hybrid DFT (HSE06) run on Li3Cu2FeO6 in C2/m finished: calculated VBM–CBM gap = 2.1 eV